DFT results

Task: estimate the r2SCAN shifted to the HSE06 gap result for PbSn(AsO4)2 (C2/m, #12).
Answer: refractive index at 589 nm (along b) 1.85, refractive index at 589 nm (at 19° from a) 1.86 and refractive index at 589 nm (at 16° from c) 1.94

Q: What does r2SCAN meta-GGA give for MgHfCoRh (P4mm, #99)?
A: The field gradient's asymmetry (Co) is 0.00, the quadrupole coupling size (Co) is 12.8 MHz, the highest NQR line (Co) is 2.75 MHz, the field gradient Vzz (Rh) is -4.32 ×10²¹ V/m² and the field gradient's asymmetry (Rh) is 0.00.

Q: What does SevenNet-0 (machine-learned potential) give for Sc2IrCoGa4 (Amm2, #38) (biaxial ε∥ = -2%, (001) plane)?
A: The volume is 16.1 Å³/atom.

Task: estimate the r2SCAN meta-GGA result for 4H hexagonal perovskite barium rhodate (remark: has imaginary modes; without LO-TO splitting).
Answer: top optical phonon 614 cm-1

Q: What does r2SCAN+U give for Na3Cu2IrO6 (C2/m, #12)?
A: The largest spin moment within a sphere is 0.80 μB.

Task: estimate the r2SCAN meta-GGA result for a chemically disordered alloy of Rh0.25Fe0.75Ga3 (P42/mnm, #136).
Answer: mean nearest neighbour distances (Fe–Fe) 2.79 Å, mean nearest neighbour distances (Fe–Rh) 2.84 Å, mean nearest neighbour distances (Fe–Ga) 2.42 Å and mean nearest neighbour distances (Rh–Ga) 2.50 Å

Q: What does r2SCAN+rVV10 give for RbAmPS4 (P21/m, #11)?
A: The electron mass (along b) is 0.53 m_e, the electron mass (along [10−1]) is 0.80 m_e and the electron mass (at 23° from [101]) is 1.1 m_e.

Q: What does r2SCAN+U give for FeTe2O5 (Pna21, #33)?
A: The net moment is 0.00 μB/atom.

Q: What does r2SCAN meta-GGA give for W2Mn4Al3C3 (C2/c, #15)?
A: The volume is 12.4 Å³/atom.

Task: estimate the r2SCAN+rVV10 result for 1L-MoSe2/Zn (0001).
Answer: unrelaxed work of separation 0.447 J/m², spacing 3.21 Å, work function of the contact 4.31 eV and change of vacuum level on adding the sheet 0.126 eV

Q: What does r2SCAN+rVV10 give for TiAl (101) (P4/mmm) deposited on PrPt2 (111) (Fd-3m)?
A: The work of separation is 3.22 J/m², the shortest distance across is 2.58 Å and the contact potential is 0.449 eV.

Task: estimate the r2SCAN meta-GGA result for Mg2PbSnS4 (Pmm2, #25).
Answer: volume 22.0 Å³/atom

Task: estimate the DFT (PBEsol) result for LaAu2Pt3 (Cmmm, #65).
Answer: lowest optical phonon at the zone centre (negative if imaginary) 34.98 cm⁻¹, electron-phonon coupling constant λ 0.485 and electrons' mean free path at 300 K 5.774 nm

Q: What does SevenNet-l3i5 (machine-learned potential) give for ScTi2VO6 (R3, #146)?
A: The volume is 11.1 Å³/atom.

Q: What does r2SCAN meta-GGA give for Nb6PdGa (Pm-3)?
A: The bulk modulus is 184 GPa.

Task: estimate the r2SCAN meta-GGA result for TiTaMn2 (Fm-3m).
Answer: reflectance (450 nm) 59 %, reflectance (550 nm) 55 %, reflectance (633 nm) 52 % and reflectance (650 nm) 52 %

Task: estimate the r2SCAN meta-GGA result for Ca4Al2Si2O11 (C2).
Answer: isochoric specific heat at 298 K 0.752 J/(g K)

Task: estimate the r2SCAN meta-GGA result for NaSr2IO6 (P21/c, #14).
Answer: highest phonon frequency 748 cm-1, highest longitudinal phonon frequency at gamma 748 cm-1, mean phonon frequency 335 cm-1, Debye temperature of the mean phonon frequency 643 K, widest phonon gap 125 cm-1 and zero point energy 62.3 meV/atom

Task: estimate the r2SCAN+rVV10 result for Ca2MnSe3 (Cmcm, #63).
Answer: gap slope with pressure -53.5 meV/GPa, theoretical gap slope with log volume 1.90 eV, theoretical least direct gap slope with log volume 1.52 eV, log moment slope with log volume 0.08 and hydrostatic bulk modulus 35.4 GPa

Task: estimate the r2SCAN meta-GGA result for YNbAl4 (F-43m, #216).
Answer: shear modulus 84.8 GPa, Young's modulus 204 GPa, Poisson ratio 0.20, density 4.49 g/cm³, hydrostatic bulk modulus 113 GPa and universal anisotropy index 0.01

Q: What does HSE06 hybrid DFT give for C7H7BrN2O (P-1)?
A: The theoretical least direct gap is 3.47 eV and the theoretical band gap with spin-orbit coupling is 3.39 eV.

Task: estimate the r2SCAN meta-GGA result for Tm3PbC (Pm-3m, #221).
Answer: states at Fermi level with spin-orbit coupling 0.44 per eV per atom

Task: estimate the r2SCAN meta-GGA result for La3CoAg2 (Cmmm, #65) (remark: metallic, and in good metals electrons carry most of the heat).
Answer: bulk over shear modulus 2.77, longitudinal sound speed 3.18 km/s, transverse sound speed 1.57 km/s, mean sound speed 1.76 km/s, Debye temperature 176 K and minimum lattice thermal conductivity 0.39 W/(m K)

Task: estimate the r2SCAN meta-GGA result for Ti4CuAl3 (Pmma, #51).
Answer: electrons per atom (filled shells, Ti 3d) 3.0, band centre from the Fermi level (filled shells, Ti 3d) -1.63 eV, electrons per atom (filled shells, Cu 3d) 9.6, band centre from the Fermi level (filled shells, Cu 3d) -3.33 eV, electrons per atom (filled shells, Al 3p) 2.5 and band centre from the Fermi level (filled shells, Al 3p) -3.05 eV

Q: What does r2SCAN+rVV10 give for Bi3AuSe2 (P-3m1, #164)?
A: The exfoliation energy is 43.1 meV/Å².

Task: estimate the r2SCAN meta-GGA result for Hg3OCl4 (P213, #198).
Answer: vibrational free energy (50 K) 27 meV/atom, vibrational free energy (100 K) 19 meV/atom, vibrational free energy (200 K) -10 meV/atom, vibrational free energy (298 K) -49 meV/atom, vibrational free energy (600 K) -213 meV/atom and vibrational free energy (1000 K) -489 meV/atom

Q: What does r2SCAN meta-GGA give for Ca2AgGa3 (Fmmm, #69)?
A: The electrons per atom (filled shells, Ag 4d) is 9.8, the band centre from the Fermi level (filled shells, Ag 4d) is -5.03 eV, the electrons per atom (filled shells, Ga 4s) is 1.3, the band centre from the Fermi level (filled shells, Ga 4s) is -6.30 eV, the electrons per atom (filled shells, Ga 4p) is 2.7 and the band centre from the Fermi level (filled shells, Ga 4p) is -2.24 eV.

Task: estimate the r2SCAN meta-GGA result for MgSe2O5 (Pbcn).
Answer: rms displacement along one axis at 298 K (Mg) 0.086 Å, rms displacement along one axis at 298 K (Se) 0.083 Å and rms displacement along one axis at 298 K (O) 0.106 Å

Task: estimate the r2SCAN+U result for USnCl6 (P-31c, #163).
Answer: electron density of states mass 8.7 m_e, effective density of conduction states at 300 K 6.4e+20 per cm³, distance to the next conduction band of its spin 0.00 eV, distance to the conduction bottom of the other spin 1.01 eV, hole mass 1.3 m_e and hole density of states mass 0.88 m_e

Task: estimate the r2SCAN meta-GGA result for Sc8As3PSe3 (R-3m, #166).
Answer: states at the Fermi level per eV per atom of its element (Sc 3d) 0.79, states at the Fermi level per eV per atom of its element (As 4s) 0.003, states at the Fermi level per eV per atom of its element (As 4p) 0.072, states at the Fermi level per eV per atom of its element (P 3p) 0.028 and states at the Fermi level per eV per atom of its element (Se 4p) 0.068

Task: estimate the WC result for Mo3PtSe8 (R-3, #148).
Answer: net moment 0.31 μB/atom

Q: What does r2SCAN meta-GGA give for Co3Ga2B2 (Cmmm)?
A: The shear modulus is 84 GPa and the Young's modulus is 221 GPa.